First-principles data

Formula	Space group	Case	Theory	Remark	Result
C16H13FN2O2	P-1	-	r2SCAN+rVV10 shifted to the HSE06 gap	-	n(589 nm) at 49° from c 1.68; n(589 nm) at 41° from c 1.71; principal refractive index at 589 nm (44° from b) 2.00
tetragonal YGaSiGe	P4/mmm	superlattice period 2 + 2	LDA	doubtful: it includes the strain energy of another functional's geometry	E_f -0.5 eV/atom
Rb2NaCrO4	P21	-	r2SCAN+U	-	me* (⊥ bc) 12 mₑ; electron effective mass along b 16 mₑ
Bi3AuO6	P2/m	(10-1) surface, ending in half a plane of Bi over 2 O, from the bulk band edges	r²SCAN	-	E_vac − E_VBM 5.3 eV
monoclinic NaZrO(PO4)	C2/c	-	r²SCAN	-	electron effective mass m* 1.90 mₑ
cubic Na3SbS4	P-43m	-	HSE	-	lowest Γ-point phonon frequency excluding acoustic modes (imaginary reported as negative) 64.56 cm⁻¹
orthorhombic Cs2MnTiSe4	Fddd	-	r2SCAN+rVV10	-	average Bader charge of Cs 0.82 e; average Bader charge of Mn 1.04 e; average Bader charge of Ti 1.65 e; average Bader charge of Se -1.08 e
monoclinic Zn3Pt6CoNi2	C2/m	with the lattice vectors of Mg3Pt6CoNi2	PBEsol+DMFT	-	largest long-lived d-shell local moment in the paramagnetic state 1.765 Bohr magnetons; maximum equal-time d-shell moment 1.961 Bohr magnetons
monoclinic SrZrSi2O7	P21/c	-	r²SCAN	-	average Bader charge of Sr 1.69 e; average Bader charge of Zr 2.77 e; average Bader charge of Si 3.32 e; average Bader charge of O -1.59 e
cubic Ti3AgC	Pm-3m	-	r²SCAN	-	unscreened free-electron (Drude) plasma energy 2.77 eV; energy of the lowest-lying plasmon 14.34 eV; opaque-surface solar absorptance α_sol 48 %; light transmittance τv of a 10 nm layer 18 %; average interband ε₂ between 800 and 2500 nm 20
tetragonal CuCoAlO4	P4122	-	HSE	-	calculated Eg (direct) 2.68 eV
monoclinic ZrO2	P21/c	Zr-site Al complexed with Zr-site Mg	PBE0	the host may rearrange around Al_Zr–Mg_Zr(0); the host may rearrange around Al_Zr–Mg_Zr(-1)	(0/−) defect level above the top of the valence band 1.35 eV
BaLaMnF7	P21	-	r2SCAN+U	-	net magnetization 0.0 μ_B/atom
orthorhombic LaYS3	Pnma	-	r²SCAN	-	hole effective mass along [100] 0.87 mₑ; hole effective mass along the b axis 1.1 mₑ; hole mass parallel to the c-axis 1.4 mₑ
BiAl2Te4	P4/nnc	-	r2SCAN+rVV10 and r2SCAN	-	position of the strongest Raman peak 94 cm⁻¹; area percentage of the strongest Raman peak 38; Raman scattering efficiency of the most intense mode 6700 ×10⁻⁹ per cm per sr; total Raman scattering efficiency S 18000 ×10⁻⁹ per cm per sr; isotropic average of the electronic dielectric tensor 9.23
Mg2CdZn2Te5	R3m	-	HSE	-	lowest Γ-point phonon frequency excluding acoustic modes (imaginary reported as negative) 23.02 cm⁻¹
cubic NaBaTbWO6	F-43m	-	r²SCAN	4f levels left out	distance to the convex hull 41 meV atom⁻¹; calculated density 6.89 g/cm3; formation energy per atom including spin-orbit coupling -2.910 eV/atom
ScMgZn6	Amm2	-	r²SCAN	-	abs(CQ) for Mg 3.57 MHz; highest Mg NQR frequency 1.02 MHz
ScAg4In	F-43m	-	r²SCAN	-	Im ε_inter at ħω = 0.5 eV 31; Im ε_inter at ħω = 0.75 eV 45; Im ε_inter at ħω = 1 eV 104; Im ε_inter at ħω = 1.25 eV 77; Im ε_inter at ħω = 1.5 eV 58; Im ε_inter at ħω = 2 eV 22
BaCaMg6	Amm2	-	r²SCAN	-	real permittivity ε′ at 633 nm -14; imaginary permittivity ε″ at 633 nm 9.0
orthorhombic LiC(112) on orthorhombic Sr2PdO3(001)	-	-	r2SCAN+rVV10 with HSE06 band edges	-	valence band offset Ev(LiC) − Ev(Sr2PdO3) -1.80 eV; conduction band offset Ec(LiC) − Ec(Sr2PdO3) 0.82 eV
Hg	R-3m	-	r²SCAN	-	PDOS(EF) of mercury 5d orbitals per eV per atom of Hg 0.007
monoclinic CuCo2Se4	C2/m	-	r²SCAN	-	principal EFG component Vzz at the Cu site -2.42 ×10²¹ V/m²; EFG asymmetry (Cu) 0.61; abs(CQ) for Cu 12.9 MHz; highest Cu NQR frequency 6.84 MHz; principal EFG component Vzz at the Co site 1.45 ×10²¹ V/m²; EFG asymmetry (Co) 0.50
triclinic SiO2	P1	Si-site Cd (site 2 of 4), 1 in every 8 substituted	v2-sregTM	-	M_tot per cell 2 Bohr magnetons; largest atomic spin magnetic moment 0.583 Bohr magnetons